r²SCAN with HSE06 band edges gives the Zn_Ba defect in Ba3ZnNb2O9 (barium zinc niobate) (P-3m1) (2d (1/3, 2/3, z) with z = 0.34) (remark: further charges may be stable) a transition level above valence band (+3/+2) of 0.72 eV, a transition level below conduction band (+3/+2) of 3.63 eV, a transition level above valence band (+2/0) of 0.80 eV and a transition level below conduction band (+2/0) of 3.55 eV.

r²SCAN with HSE06 band edges predicts that N on Al's site in Ga3AlN4 (Cm) has a transition level above valence band (+2/+1) of 0.52 eV, a transition level below conduction band (+2/+1) of 3.21 eV, a transition level above valence band (+1/0) of 2.00 eV, a transition level below conduction band (+1/0) of 1.72 eV, a transition level above valence band (0/-1) of 2.24 eV and a transition level below conduction band (0/-1) of 1.49 eV.